First-principles data

r2SCAN predicts that ZrAsO₄ [Cm, no. 8] has a mean on site force constant (Zr) of 369 N/m, a mean on site force constant (As) of 613 N/m and a mean on site force constant (O) of 255 N/m.
r2SCAN predicts that LiBiPd₂O₄ [P4/nmm, no. 129] has a mean on site force constant (Li) of 81 N/m, a mean on site force constant (Bi) of 205 N/m, a mean on site force constant (Pd) of 346 N/m and a mean on site force constant (O) of 212 N/m.
r²SCAN+rVV10 gives CH3KO4S [P21/c] a mean on site force constant (K) of 42 N/m, a mean on site force constant (H) of 232 N/m, a mean on site force constant (C) of 827 N/m, a mean on site force constant (O) of 389 N/m and a mean on site force constant (S) of 1263 N/m.
r2SCAN gives LaZnAsO [R3̄m, no. 166] a mean on site force constant (La) of 162 N/m, a mean on site force constant (Zn) of 85 N/m, a mean on site force constant (As) of 135 N/m and a mean on site force constant (O) of 108 N/m.
r2SCAN predicts that hexagonal Cs₂NaGaF₆ has a mean on site force constant (Cs) of 42 N/m, a mean on site force constant (Na) of 62 N/m, a mean on site force constant (Ga) of 363 N/m and a mean on site force constant (F) of 100 N/m.
r²SCAN+rVV10 gives InGa3As4 [P-43m] a mean on site force constant (In) of 157 N/m, a mean on site force constant (Ga) of 144 N/m and a mean on site force constant (As) of 174 N/m.
r2SCAN predicts that Li3Y3HfS8 [R-3m] has a mean on site force constant (Li) of 17 N/m, a mean on site force constant (Y) of 147 N/m, a mean on site force constant (Hf) of 179 N/m and a mean on site force constant (S) of 110 N/m.
r2SCAN gives TbO(OH) [P21/m] a mean on site force constant (Tb) of 260 N/m, a mean on site force constant (O) of 270 N/m and a mean on site force constant (H) of 284 N/m.
r2SCAN gives andalusite (Al₂SiO₅) a mean on site force constant (Al) of 359 N/m, a mean on site force constant (Si) of 753 N/m and a mean on site force constant (O) of 349 N/m.
r²SCAN+U gives Fe2TiO5 [C2/c] a mean on site force constant (Fe) of 251 N/m, a mean on site force constant (Ti) of 281 N/m and a mean on site force constant (O) of 203 N/m.
r2SCAN predicts that KLiBeF₄ [P6₃, no. 173] has a mean on site force constant (K) of 34 N/m, a mean on site force constant (Li) of 97 N/m, a mean on site force constant (Be) of 314 N/m and a mean on site force constant (F) of 136 N/m.
r²SCAN+rVV10 gives In2TeS4 [I4/m] a mean on site force constant (In) of 154 N/m, a mean on site force constant (Te) of 89 N/m and a mean on site force constant (S) of 117 N/m.
r2SCAN gives Nb2FeNiSn2 [I-42d] a mean on site force constant (Nb) of 201 N/m, a mean on site force constant (Fe) of 216 N/m, a mean on site force constant (Ni) of 181 N/m and a mean on site force constant (Sn) of 201 N/m.
r2SCAN predicts that PdGeF₆ [P3̄1c, no. 163] has a mean on site force constant (Pd) of 201 N/m, a mean on site force constant (Ge) of 565 N/m and a mean on site force constant (F) of 159 N/m.
r²SCAN+rVV10 predicts that CuGaI3Br [P1] has a mean on site force constant (Cu) of 50 N/m, a mean on site force constant (Ga) of 151 N/m, a mean on site force constant (I) of 78 N/m and a mean on site force constant (Br) of 74 N/m.
r²SCAN+rVV10 predicts that Sr₂Bi [I4/mmm, no. 139] has a mean on site force constant (Sr) of 48 N/m and a mean on site force constant (Bi) of 53 N/m.
r2SCAN predicts that CuMgRhF₆ [P4₂nm, no. 102] has a mean on site force constant (Cu) of 101 N/m, a mean on site force constant (Mg) of 155 N/m, a mean on site force constant (Rh) of 484 N/m and a mean on site force constant (F) of 112 N/m.
r²SCAN+rVV10 predicts that layered double perovskite Cs₄CdSb₂Cl₁₂ has a mean on site force constant (Cs) of 19 N/m, a mean on site force constant (Cd) of 102 N/m, a mean on site force constant (Sb) of 159 N/m and a mean on site force constant (Cl) of 49 N/m.
r²SCAN+rVV10 gives C4H12N2S2Zn [C2/c] a mean on site force constant (N) of 752 N/m, a mean on site force constant (H) of 234 N/m, a mean on site force constant (Zn) of 162 N/m, a mean on site force constant (C) of 755 N/m and a mean on site force constant (S) of 181 N/m.